Simulation summary

With r2SCAN+rVV10, we obtain for WMoTe3Se in P-6m2, hexagonal a constant-volume heat capacity (Cv, 50 K) of 44.4 J/(mol K), a constant-volume heat capacity (Cv, 100 K) of 96.6 J/(mol K), a constant-volume heat capacity (Cv, 200 K) of 132.0 J/(mol K), a constant-volume heat capacity (Cv, 298 K) of 141.0 J/(mol K), a constant-volume heat capacity (Cv, 600 K) of 147.6 J/(mol K) and a constant-volume heat capacity (Cv, 1000 K) of 148.8 J/(mol K).
With r²SCAN, we obtain for D019 WIr3 a constant-volume heat capacity (Cv, 50 K) of 26.8 J/(mol K), a constant-volume heat capacity (Cv, 100 K) of 67.2 J/(mol K), a constant-volume heat capacity (Cv, 200 K) of 90.0 J/(mol K), a constant-volume heat capacity (Cv, 298 K) of 95.2 J/(mol K), a constant-volume heat capacity (Cv, 600 K) of 98.8 J/(mol K) and a constant-volume heat capacity (Cv, 1000 K) of 99.2 J/(mol K).
With r²SCAN, we obtain for Ti3Sn7O20 in Cmmm, orthorhombic a constant-volume heat capacity (Cv, 50 K) of 60 J/(mol K), a constant-volume heat capacity (Cv, 100 K) of 198 J/(mol K), a constant-volume heat capacity (Cv, 200 K) of 426 J/(mol K), a constant-volume heat capacity (Cv, 298 K) of 555 J/(mol K), a constant-volume heat capacity (Cv, 600 K) of 687 J/(mol K) and a constant-volume heat capacity (Cv, 1000 K) of 726 J/(mol K).
Calculations on MnUO4 in Imma, orthorhombic with r2SCAN+U yield a constant-volume heat capacity (Cv, 50 K) of 21.0 J/(mol K), a constant-volume heat capacity (Cv, 100 K) of 56.4 J/(mol K), a constant-volume heat capacity (Cv, 200 K) of 100.8 J/(mol K), a constant-volume heat capacity (Cv, 298 K) of 121.8 J/(mol K), a constant-volume heat capacity (Cv, 600 K) of 141.0 J/(mol K) and a constant-volume heat capacity (Cv, 1000 K) of 146.4 J/(mol K).